compound, symmetry, functional, result
Cs2Tl3OsO6, "C2/m, #12", DFT-r2SCAN, "plasma energy ħω_p 0.98 eV; rms band velocity at the Fermi level 1.82 ×10⁵ m/s; ρλ 103 ×10⁻¹⁶ Ω m²; ω_p,min 0.49 eV; ω_p,max 1.53 eV; resistivity scaling figure of merit ρλ for the best axis 46.9 ×10⁻¹⁶ Ω m²"
Hf2NbTe, "P4/mmm, #123", DFT-r2SCAN, "plasma energy ħω_p 4.18 eV; rms band velocity at the Fermi level 4.66 ×10⁵ m/s; ρλ 14.5 ×10⁻¹⁶ Ω m²; ω_p,min 3.27 eV; ω_p,max 5.58 eV; resistivity scaling figure of merit ρλ for the best axis 9.15 ×10⁻¹⁶ Ω m²"
Ca2YMg2, "Cmmm, #65", DFT-r2SCAN, "plasma energy ħω_p 3.57 eV; rms band velocity at the Fermi level 4.44 ×10⁵ m/s; ρλ 18.1 ×10⁻¹⁶ Ω m²; ω_p,min 3.43 eV; ω_p,max 3.76 eV; resistivity scaling figure of merit ρλ for the best axis 17.2 ×10⁻¹⁶ Ω m²"
RuI2Cl, "Amm2, #38", r2SCAN+rVV10, "plasma energy ħω_p 0.26 eV; rms band velocity at the Fermi level 1.12 ×10⁵ m/s; ρλ 976 ×10⁻¹⁶ Ω m²; ω_p,min 0.25 eV; ω_p,max 0.29 eV; resistivity scaling figure of merit ρλ for the best axis 833 ×10⁻¹⁶ Ω m²"
Ba2Pd2Zn3, "C2/m, #12", DFT-r2SCAN, "plasma energy ħω_p 3.63 eV; rms band velocity at the Fermi level 5.17 ×10⁵ m/s; ρλ 20.6 ×10⁻¹⁶ Ω m²; ω_p,min 3.05 eV; ω_p,max 4.22 eV; resistivity scaling figure of merit ρλ for the best axis 16.7 ×10⁻¹⁶ Ω m²"
Ca6Au5Sb, "Immm, #71", DFT-r2SCAN, "plasma energy ħω_p 3.91 eV; rms band velocity at the Fermi level 5.65 ×10⁵ m/s; ρλ 19.8 ×10⁻¹⁶ Ω m²; ω_p,min 3.17 eV; ω_p,max 4.45 eV; resistivity scaling figure of merit ρλ for the best axis 15.9 ×10⁻¹⁶ Ω m²"
Zr3SiC2, "P63/mmc, #194", DFT-r2SCAN, "plasma energy ħω_p 4.62 eV; rms band velocity at the Fermi level 6.77 ×10⁵ m/s; ρλ 16.4 ×10⁻¹⁶ Ω m²; ω_p,min 4.43 eV; ω_p,max 4.72 eV; resistivity scaling figure of merit ρλ for the best axis 15.9 ×10⁻¹⁶ Ω m²"
Ba5P, "C2/m, #12", DFT-r2SCAN, "plasma energy ħω_p 1.46 eV; rms band velocity at the Fermi level 2.49 ×10⁵ m/s; ρλ 62.2 ×10⁻¹⁶ Ω m²; ω_p,min 1.00 eV; ω_p,max 1.86 eV; resistivity scaling figure of merit ρλ for the best axis 39.2 ×10⁻¹⁶ Ω m²"
Zr4Co3Ge, Pm, DFT-r2SCAN, "plasma energy ħω_p 2.06 eV; rms band velocity at the Fermi level 2.17 ×10⁵ m/s; ρλ 27.3 ×10⁻¹⁶ Ω m²; ω_p,min 1.87 eV; ω_p,max 2.30 eV; resistivity scaling figure of merit ρλ for the best axis 22.7 ×10⁻¹⁶ Ω m²"
ScPd2In4, "P4/mmm, #123", DFT-r2SCAN, "plasma energy ħω_p 4.48 eV; rms band velocity at the Fermi level 6.50 ×10⁵ m/s; ρλ 17.1 ×10⁻¹⁶ Ω m²; ω_p,min 3.98 eV; ω_p,max 4.71 eV; resistivity scaling figure of merit ρλ for the best axis 15.6 ×10⁻¹⁶ Ω m²"
Zr2Fe2Ga, "P4/mbm, #127", DFT-r2SCAN, "plasma energy ħω_p 3.60 eV; rms band velocity at the Fermi level 3.18 ×10⁵ m/s; ρλ 13.4 ×10⁻¹⁶ Ω m²; ω_p,min 3.17 eV; ω_p,max 4.34 eV; resistivity scaling figure of merit ρλ for the best axis 9.79 ×10⁻¹⁶ Ω m²"
BaAu2In, "Pnma, #62", DFT-r2SCAN, "plasma energy ħω_p 2.78 eV; rms band velocity at the Fermi level 5.23 ×10⁵ m/s; ρλ 36.9 ×10⁻¹⁶ Ω m²; ω_p,min 1.94 eV; ω_p,max 3.53 eV; resistivity scaling figure of merit ρλ for the best axis 24.6 ×10⁻¹⁶ Ω m²"
NpSi, "Pnma, #62", DFT-r2SCAN, "plasma energy ħω_p 2.72 eV; rms band velocity at the Fermi level 3.26 ×10⁵ m/s; ρλ 22.9 ×10⁻¹⁶ Ω m²; ω_p,min 2.43 eV; ω_p,max 3.15 eV; resistivity scaling figure of merit ρλ for the best axis 18.0 ×10⁻¹⁶ Ω m²"
Zr2TiNb, Fm-3m, DFT-r2SCAN, plasma energy ħω_p 5.13 eV; rms band velocity at the Fermi level 4.59 ×10⁵ m/s; ρλ 8.86 ×10⁻¹⁶ Ω m²; spin polarization of the current 1 %
Y8Sn3Te4S, "R-3m, #166", r2SCAN+rVV10, "plasma energy ħω_p 3.25 eV; rms band velocity at the Fermi level 6.59 ×10⁵ m/s; ρλ 30.8 ×10⁻¹⁶ Ω m²; ω_p,min 3.19 eV; ω_p,max 3.27 eV; resistivity scaling figure of merit ρλ for the best axis 30.4 ×10⁻¹⁶ Ω m²"
LuPb3, Pm-3m, DFT-r2SCAN, plasma energy ħω_p 7.15 eV; rms band velocity at the Fermi level 9.83 ×10⁵ m/s; ρλ 10.1 ×10⁻¹⁶ Ω m²
RhBi3Te, P21/m, r2SCAN+rVV10, "plasma energy ħω_p 2.89 eV; rms band velocity at the Fermi level 4.26 ×10⁵ m/s; ρλ 27.2 ×10⁻¹⁶ Ω m²; ω_p,min 2.07 eV; ω_p,max 3.55 eV; resistivity scaling figure of merit ρλ for the best axis 18.8 ×10⁻¹⁶ Ω m²"
Sc2Mn3Co, "Cmcm, #63", DFT-r2SCAN, "plasma energy ħω_p 2.24 eV; rms band velocity at the Fermi level 2.18 ×10⁵ m/s; ρλ 23.5 ×10⁻¹⁶ Ω m²; ω_p,min 2.14 eV; ω_p,max 2.33 eV; resistivity scaling figure of merit ρλ for the best axis 22.2 ×10⁻¹⁶ Ω m²"
NaIrAs, "P4/nmm, #129", DFT-r2SCAN, "plasma energy ħω_p 3.57 eV; rms band velocity at the Fermi level 3.69 ×10⁵ m/s; ρλ 15.7 ×10⁻¹⁶ Ω m²; ω_p,min 2.86 eV; ω_p,max 3.87 eV; resistivity scaling figure of merit ρλ for the best axis 13.9 ×10⁻¹⁶ Ω m²"
Pd4Cu3, R-3m, DFT-r2SCAN, "plasma energy ħω_p 4.66 eV; rms band velocity at the Fermi level 3.95 ×10⁵ m/s; ρλ 11.7 ×10⁻¹⁶ Ω m²; ω_p,min 4.13 eV; ω_p,max 5.57 eV; resistivity scaling figure of merit ρλ for the best axis 9.46 ×10⁻¹⁶ Ω m²"
Ti2CuZn, P4/mmm, DFT-r2SCAN, "plasma energy ħω_p 2.86 eV; rms band velocity at the Fermi level 2.66 ×10⁵ m/s; ρλ 16.9 ×10⁻¹⁶ Ω m²; ω_p,min 2.07 eV; ω_p,max 3.19 eV; resistivity scaling figure of merit ρλ for the best axis 13.9 ×10⁻¹⁶ Ω m²"
Nb2Rh3Pt, "Cmmm, #65", DFT-r2SCAN, "plasma energy ħω_p 4.04 eV; rms band velocity at the Fermi level 3.58 ×10⁵ m/s; ρλ 12.0 ×10⁻¹⁶ Ω m²; ω_p,min 3.62 eV; ω_p,max 4.65 eV; resistivity scaling figure of merit ρλ for the best axis 9.22 ×10⁻¹⁶ Ω m²"
Pr12Re5C15, "P-62m, #189", DFT-r2SCAN, "plasma energy ħω_p 1.17 eV; rms band velocity at the Fermi level 2.03 ×10⁵ m/s; ρλ 81.3 ×10⁻¹⁶ Ω m²; ω_p,min 0.93 eV; ω_p,max 1.55 eV; resistivity scaling figure of merit ρλ for the best axis 51.8 ×10⁻¹⁶ Ω m²"
La4ScMg3, P4/mmm, DFT-r2SCAN, "plasma energy ħω_p 2.72 eV; rms band velocity at the Fermi level 2.88 ×10⁵ m/s; ρλ 21.3 ×10⁻¹⁶ Ω m²; ω_p,min 1.83 eV; ω_p,max 3.07 eV; resistivity scaling figure of merit ρλ for the best axis 16.9 ×10⁻¹⁶ Ω m²"
Ti4MoN4, "I4/m, #87", DFT-r2SCAN, "plasma energy ħω_p 3.56 eV; rms band velocity at the Fermi level 4.22 ×10⁵ m/s; ρλ 17.7 ×10⁻¹⁶ Ω m²; ω_p,min 2.45 eV; ω_p,max 4.00 eV; resistivity scaling figure of merit ρλ for the best axis 14.3 ×10⁻¹⁶ Ω m²"
NbPd2Pt5, "I4/mmm, #139", DFT-r2SCAN, "plasma energy ħω_p 3.54 eV; rms band velocity at the Fermi level 2.63 ×10⁵ m/s; ρλ 12.9 ×10⁻¹⁶ Ω m²; ω_p,min 2.65 eV; ω_p,max 3.91 eV; resistivity scaling figure of merit ρλ for the best axis 11.1 ×10⁻¹⁶ Ω m²"
TiVMo14, "Cmmm, #65", DFT-r2SCAN, "plasma energy ħω_p 6.90 eV; rms band velocity at the Fermi level 7.48 ×10⁵ m/s; ρλ 8.34 ×10⁻¹⁶ Ω m²; ω_p,min 6.47 eV; ω_p,max 7.14 eV; resistivity scaling figure of merit ρλ for the best axis 7.82 ×10⁻¹⁶ Ω m²"
AgCuAs2Se4, "Fmm2, #42", r2SCAN+rVV10, "plasma energy ħω_p 2.51 eV; rms band velocity at the Fermi level 5.08 ×10⁵ m/s; ρλ 44.3 ×10⁻¹⁶ Ω m²; ω_p,min 1.22 eV; ω_p,max 3.32 eV; resistivity scaling figure of merit ρλ for the best axis 27.3 ×10⁻¹⁶ Ω m²"
CaLaAu2, "Amm2, #38", DFT-r2SCAN, "plasma energy ħω_p 4.01 eV; rms band velocity at the Fermi level 4.76 ×10⁵ m/s; ρλ 15.6 ×10⁻¹⁶ Ω m²; ω_p,min 2.66 eV; ω_p,max 4.97 eV; resistivity scaling figure of merit ρλ for the best axis 10.5 ×10⁻¹⁶ Ω m²"
L12 LaPd3, "Pm-3m, #221", DFT-r2SCAN, plasma energy ħω_p 4.64 eV; rms band velocity at the Fermi level 8.16 ×10⁵ m/s; ρλ 18.9 ×10⁻¹⁶ Ω m²
NaCuTeSe3, "P21/m, #11", r2SCAN+rVV10, "plasma energy ħω_p 0.97 eV; rms band velocity at the Fermi level 2.30 ×10⁵ m/s; ρλ 157 ×10⁻¹⁶ Ω m²; ω_p,min 0.28 eV; ω_p,max 1.50 eV; resistivity scaling figure of merit ρλ for the best axis 66.3 ×10⁻¹⁶ Ω m²"
Ba2ZnGa4Si3, P-4m2, DFT-r2SCAN, "plasma energy ħω_p 4.75 eV; rms band velocity at the Fermi level 8.50 ×10⁵ m/s; ρλ 20.3 ×10⁻¹⁶ Ω m²; ω_p,min 1.30 eV; ω_p,max 5.74 eV; resistivity scaling figure of merit ρλ for the best axis 14.1 ×10⁻¹⁶ Ω m²"